DFT-PBEsol gives ZrCo2Sn (I4/mmm, #139) a density of states within about 0.4 eV of the Fermi level of 0.477 states/eV per atom, a spin polarisation near the Fermi level of 2.99 % and a largest spin moment on one atom of 1.063 μB.
DFT-PBEsol gives a neutral W vacancy (site 1 of 4) in TaW4MoN6 (P3m1) (48-atom cell) a density of states within about 0.4 eV of the Fermi level of 0.572 states/eV per atom.
DFT-HSE06 gives a neutral Sr monovacancy (V(Sr)) in Sr2IrPt3Al4 (P-4m2, #115) (calculated in a cell of 30 atoms) a density of states within about 0.4 eV of the Fermi level of 0.312 states/eV per atom.
OFR2 predicts that Sc4Ag2HgAl (C2/m, #12) has a density of states within about 0.4 eV of the Fermi level of 0.811 states/eV per atom.
DFT-PBEsol predicts that MgCdTa2Cu8 (P-4m2, #115) has a density of states within about 0.4 eV of the Fermi level of 0.669 states/eV per atom and an energy of mixing from MgTaCu4 and CdTaCu4 in the F-43m structure of -3.714 meV/atom.
GAM gives In5GaAs2Bi4 (C2, #5) (keeping the In5GaAs2Sb4 lattice) a density of states within about 0.4 eV of the Fermi level of 0.117 states/eV per atom.
DFT-PBEsol predicts that neutral antisite Ag on the Zn sublattice (Ag(Zn)) (next to 12 Zn) in HfAgZn14 (Amm2, #38) (calculated in a cell of 32 atoms) has a density of states within about 0.4 eV of the Fermi level of 0.292 states/eV per atom.
vdW-DF3-opt2 gives Bi at the Te position (Bi(Te)) in Cu2CdGeSe2Te2 (Fmm2, #42) (substitution level 1/8) a density of states within about 0.4 eV of the Fermi level of 0.215 states/eV per atom.
DFT-r2SCAN predicts that La4Zn4SiGe3 (C2, #5) has a density of states within about 0.4 eV of the Fermi level of 0.490 states/eV per atom, a shear modulus (Hill average) of 55.45 GPa, a Young's modulus (Hill average) of 133.6 GPa, a highest zone-centre vibration of the computed cell of 328.1 cm⁻¹, a Poisson's ratio (Hill average) of 0.204 and a longitudinal speed of sound in a polycrystal of 4.821 km/s.
GFN1-xTB (tight binding) gives TiSe2 (Pbcn, #60) (under biaxial strain of -2.4% in the (001) plane) (remark: doubtful: it relaxed to a cell whose proportions differ from the given one's by over 8%) a density of states within about 0.4 eV of the Fermi level of 1.728 states/eV per atom, an energy relative to the unstrained cell of 11.11 meV/atom and a mean in-plane stress, positive in tension of -3.311 GPa.
BEEF-vdW gives As substituting for N (site 1 of 3) in Hf2Zr4CN5 (Pmmm) (1 in 20) a density of states within about 0.4 eV of the Fermi level of 0.320 states/eV per atom.
r²SCAN+SOC gives Mo at the Nb position (Mo(Nb)) in Ta2NbCN2 (P3m1, #156) (substitution level 1/4) a density of states within about 0.4 eV of the Fermi level of 0.364 states/eV per atom.